Computed values

## CdZn<sub>4</sub>O<sub>5</sub> in #119, O vacancy defect, 4f site at (0, 0.5, 0.06), at the chemical potential limit giving the lowest defect formation energy
r2SCAN with HSE06 band edges results
remark: further charges may be stable
formation energy with Fermi level in mid gap: 0.26 eV

## chalcopyrite-type ZnGeP<sub>2</sub>, substitutional Fe on the Zn site, at the allowed chemical potentials that minimize its formation energy
r2SCAN with HSE06 band edges results
formation energy with Fermi level in mid gap: 1.12 eV

## CoGaAl<sub>2</sub>O<sub>6</sub> in #7
r²SCAN results
calculated band gap: 1.84 eV

## Pb<sub>3</sub>CdS<sub>2</sub>Se<sub>2</sub> in #160, -4.5% axial strain in the [11-20] direction
HSE results
lowest optical phonon at the zone centre (negative if imaginary): 32.08 cm⁻¹

## Ba<sub>3</sub>Ta<sub>2</sub>O<sub>8</sub> in #166, n-type carriers
r2SCAN + spin-orbit coupling results
Seebeck coefficient at 900 K (doping 1e+18 per cm³): -538 μV/K
Seebeck coefficient at 900 K (doping 1e+19 per cm³): -341 μV/K
Seebeck coefficient at 900 K (doping 1e+20 per cm³): -160 μV/K
Seebeck coefficient at 900 K (doping 1e+21 per cm³): -79 μV/K

## Sc4Te5Se in C2/m, at 300 K
r2SCAN+rVV10 results
lattice thermal conductivity: 2.7 W/(m K)
isotopically pure lattice thermal conductivity: 2.8 W/(m K)
lattice thermal conductivity in 100 nm grains: 1.9 W/(m K)
lattice thermal diffusivity: 1.9 mm²/s
isochoric heat capacity: 1.40 MJ/(m³ K)
heat capacity weighted anharmonic linewidth percent of frequency: 1.7

## Y<sub>2</sub>PdZn in #123
r²SCAN results
elastic constant (C11): 127 GPa
elastic constant (C12): 60.1 GPa
elastic constant (C13): 55.1 GPa
elastic constant (C33): 115 GPa
elastic constant (C44): 33.2 GPa
elastic constant (C66): 41.8 GPa

## Pd<sub>5</sub>Ag<sub>2</sub>Bi<sub>2</sub> in #12
r²SCAN results
formation energy: -0.12 eV per atom